Computed values

CaRhZn<sub>2</sub> in R3m / PET-MAD-S 1.6 (machine-learned potential) / unit cell volume (hexagonal axes, Z = 3) 242.0 Å³
Na<sub>2</sub>CdZn<sub>3</sub>AlGaO<sub>8</sub> in P1 / GGA-PBEsol / unit cell volume (16 atoms) 202.7 Å³ / volume per atom 12.67 Å³